DFT results

| crystal | space group | system | theory | γ$_{surf}$ [J m⁻²] |
|---|---|---|---|---|
| orthorhombic Nb$_5$Cr | Cmmm | (010) surface, film 6.7 angstroms in thickness | r2SCAN | 2.26 |
| rhombohedral Co$_4$Ga$_3$Ge | R3 | (21-31) surface | r2SCAN | 1.55 |
| orthorhombic ThWN$_3$ | Pnma | (100) surface | r2SCAN | 1.58 |
| monoclinic Ba$_4$Fe$_3$Se$_{10}$ | P2$_1$/c | (010) surface, Se-terminated, with half a layer of Fe, Se, Se, Ba, Ba and FeSe$_2$ beneath | r2SCAN+rVV10 | 0.60 |
| ZnSc2Se4 | Fd-3m | (311) surface | r2SCAN+rVV10 | 0.77 |
| tetragonal CoSn$_4$ | P4/nbm | (101) surface, film 8.3 angstroms in thickness | r2SCAN | 0.59 |
| chalcopyrite CuGaS$_2$ | - | (101) surface | r2SCAN | 0.59 |
| rhombohedral B$_6$Sb | R-3m | (02-21) surface | r2SCAN | 2.21 |